Computed values

According to r2SCAN meta-GGA, the lead magnesium tantalum oxide Pb3MgTa2O9 (P3m1, No. 156) has a volume of the unit cell (Z = 1) of 199.2 Å³.
According to DFT-LDA, calcium (P6_3/mmc, No. 194) has a conventional cell volume (4 atoms) of 152.5 Å³.
At the DFT (PBEsol) level, TmZnSn intermetallic (P6_3/mmc, No. 194) shows a unit cell volume of 131.2 Å³ and a number of atoms in the cell of 6.
At the HSE12s level, Mg2InSc3Cu6 (Immm) shows a unit-cell volume of 399.2 Å³ and a number of formula units Z of 2.